Simulation summary

1. GaBe<sub>8</sub>Co (R3m), spin-orbit: if heavy: r²SCAN ρ<sub>ph</sub>(300 K) along the best-conducting direction (r2SCAN, SOC-corrected where applicable) 26.40 micro-ohm cm, resistivity anisotropy ρ<sub>max</sub>/ρ<sub>min</sub> (r2SCAN, with any spin-orbit correction) 1.22, ρ<sub>ph</sub>(77 K) from Ziman's formula (r2SCAN, with any SOC correction) 2.15 micro-ohm cm, temperature coefficient of the phonon-limited resistivity at 300 K (r2SCAN, with any spin-orbit correction) 0.465 % per K, Drude relaxation time at 300 K (r2SCAN, with any spin-orbit correction) 11.8 fs, plasma energy ħω_p calculated with r2SCAN, including any SOC shift 3.73 eV
2. Co<sub>2</sub>NiSe<sub>4</sub> (Fd-3m), spin-orbit: if heavy: r²SCAN ρ<sub>ph</sub>(300 K) along the best-conducting direction (r2SCAN, SOC-corrected where applicable) 45.85 micro-ohm cm, resistivity anisotropy ρ<sub>max</sub>/ρ<sub>min</sub> (r2SCAN, with any spin-orbit correction) 1.00, ρ<sub>ph</sub>(77 K) from Ziman's formula (r2SCAN, with any SOC correction) 5.95 micro-ohm cm, temperature coefficient of the phonon-limited resistivity at 300 K (r2SCAN, with any spin-orbit correction) 0.376 % per K, Drude transport lifetime τ<sub>tr</sub> at T = 300 K 18.1 fs, plasma energy ħω_p (r2SCAN) 2.43 eV